{"formula": "cubic TaWMo2", "sg": "Fm-3m", "xc": "GGA-PBEsol", "volume of the unit cell [Å³]": 254.0, "number of atoms in the cell": 16, "volume per atom [Å³]": 15.87}
{"formula": "orthorhombic IrAlO4", "sg": "Pmmn", "xc": "MACE-MPA-0 (machine-learned potential)", "volume of the unit cell (24 atoms) [Å³]": 242.7}
{"formula": "Ca2Ge", "sg": "Fm-3m", "xc": "GGA-PBEsol", "volume of the unit cell [Å³]": 360.5, "number of formula units Z": 4}
{"formula": "rhombohedral Ba3Al3Si2Ge", "sg": "R32", "xc": "GGA-PBE", "volume of the unit cell (hexagonal axes) [Å³]": 762.5, "number of formula units Z": 3}
{"formula": "tetragonal Ba2Zn4Ga3Al", "sg": "P-4m2", "xc": "r2SCAN meta-GGA", "volume of the unit cell (10 atoms) [Å³]": 220.0}
{"formula": "K3Ta2Mo2O12", "sg": "P4mm", "xc": "r2SCAN meta-GGA", "volume of the unit cell [Å³]": 242.2, "number of atoms in the cell": 19}
{"formula": "cubic PdZn3N", "sg": "Pm-3m", "xc": "r2SCAN meta-GGA", "volume of the unit cell (Z = 1) [Å³]": 66.20, "volume per atom [Å³]": 13.24}
{"formula": "hexagonal Nb2MoB6", "sg": "P6/mmm", "xc": "r2SCAN meta-GGA", "volume of the unit cell [Å³]": 81.72, "number of atoms in the cell": 9}
{"formula": "LiCaAs", "sg": "P63/mmc", "xc": "r2SCAN+rVV10", "volume of the unit cell (Z = 2) [Å³]": 122.6}
{"formula": "beta-diindium triselenide", "xc": "PBE+D3(BJ)", "volume of the unit cell (hexagonal axes) [Å³]": 374.2, "number of atoms in the cell": 15}
{"formula": "rhombohedral Sc2SbS", "sg": "R3m", "xc": "DFT-LDA", "volume of the unit cell (hexagonal axes) [Å³]": 245.3, "number of formula units Z": 3}
{"formula": "orthorhombic NaAu2As", "sg": "Cmcm", "xc": "PET-MAD-S 1.6+D3(BJ) (machine-learned potential)", "volume of the unit cell [Å³]": 346.7, "number of atoms in the cell": 16, "volume per atom [Å³]": 21.67}
{"formula": "hexagonal Zr4GaSiC2", "sg": "P-6m2", "xc": "SG4", "volume of the unit cell (Z = 1) [Å³]": 129.4}
{"formula": "orthorhombic Hf3Zn", "sg": "Pmm2", "xc": "MACE-MPA-0 (machine-learned potential)", "volume of the unit cell (4 atoms) [Å³]": 81.90}
{"formula": "Co", "sg": "Fm-3m", "xc": "vdW-DF-cx", "volume of the unit cell [Å³]": 41.70, "number of atoms in the cell": 4}
{"formula": "triclinic Ni2CrWO8", "sg": "P1", "xc": "r2SCAN meta-GGA", "volume of the unit cell (Z = 1) [Å³]": 119.8, "volume per atom [Å³]": 9.980}
{"formula": "inverse spinel magnesium gallate", "sg": "Imma", "xc": "GFN1-xTB (tight binding)", "volume of the unit cell (Z = 4) [Å³]": 297.0}
{"formula": "MgCdTe2", "sg": "P4/mmm", "xc": "HSEsol", "volume of the unit cell [Å³]": 105.5, "number of formula units Z": 1}
{"formula": "orthorhombic SnCd3Se4", "sg": "Pmmm", "xc": "PET-OMat-S (machine-learned potential)", "volume of the unit cell [Å³]": 197.5, "number of formula units Z": 1, "volume per atom [Å³]": 24.68}
{"formula": "HfZrTa2O8", "sg": "P-4m2", "xc": "SevenNet-l3i5 (machine-learned potential)", "volume of the unit cell [Å³]": 134.7, "number of formula units Z": 1}
{"formula": "Ba2AuSbS4", "sg": "Pmmm", "xc": "GGA-PBE", "remark": "doubtful: it relaxed to a cell whose proportions differ from the given one's by over 8%", "volume of the unit cell (8 atoms) [Å³]": 229.7}
{"formula": "trigonal MnVAsO6", "sg": "P312", "xc": "r2SCAN+U", "volume of the unit cell (9 atoms) [Å³]": 94.41}
{"formula": "rhombohedral Y2PdSe", "sg": "R-3m", "xc": "SevenNet-l3i5 (machine-learned potential)", "volume of the unit cell (hexagonal axes, Z = 3) [Å³]": 305.1}
{"formula": "tetragonal LaAgSb2", "sg": "P4/nmm", "xc": "r2SCAN meta-GGA", "volume of the unit cell (Z = 2) [Å³]": 215.1}
{"formula": "monoclinic Cu3AsSSe3", "sg": "Cm", "xc": "PET-OMat-S (machine-learned potential)", "volume of the unit cell [Å³]": 338.6, "number of formula units Z": 2}
{"formula": "tetragonal ordered Sn0.5Si0.5", "sg": "I-4m2", "xc": "GFN1-xTB (tight binding)", "volume of the unit cell [Å³]": 324.7, "number of atoms in the cell": 12, "volume per atom [Å³]": 27.06}
{"formula": "Ti5CuNi2", "sg": "P4/mmm", "xc": "r2SCAN meta-GGA", "volume of the unit cell (Z = 2) [Å³]": 228.3}
{"formula": "monoclinic Sn2OF2", "sg": "C2/m", "xc": "r2SCAN+rVV10", "volume of the unit cell [Å³]": 360.8, "number of atoms in the cell": 20, "volume per atom [Å³]": 18.04}
{"formula": "tetragonal MnCuAl", "sg": "P4/nmm", "xc": "SevenNet-0 (machine-learned potential)", "volume of the unit cell [Å³]": 71.54, "number of atoms in the cell": 6, "volume per atom [Å³]": 11.92}
{"formula": "KTlSi", "sg": "P-6m2", "xc": "GGA-PBEsol", "volume of the unit cell (3 atoms) [Å³]": 94.54}
{"formula": "tetragonal YSnBi2", "sg": "P4/mmm", "xc": "r2SCAN+rVV10", "volume of the unit cell [Å³]": 115.2, "number of formula units Z": 1, "volume per atom [Å³]": 28.80}
{"formula": "Sb2Se3", "sg": "C2/m", "xc": "r2SCAN+rVV10", "volume of the unit cell (Z = 4) [Å³]": 555.0, "volume per atom [Å³]": 27.75}